Within r2SCAN meta-GGA, the Mn-Fe-Sn compound MnFeSn₄ [P4/m, tetragonal] is found to have a unit cell volume of 243.0 Å³ and a number of atoms in the cell of 12.
Within optB86b-vdW, cinnabar-type HgO [P3121] is found to have a unit cell volume of 100.6 Å³ and a number of atoms in the cell of 6.
B2 PdBe [Pm3̄m, cubic] was studied in r2SCAN meta-GGA, where its unit cell volume (Z = 1) equals 22.33 Å³ and its volume per atom equals 11.16 Å³.
La₂GeCl₂ [P3̄m1, trigonal] was studied in DFT (PBE), where its unit cell volume (Z = 1) equals 164.3 Å³.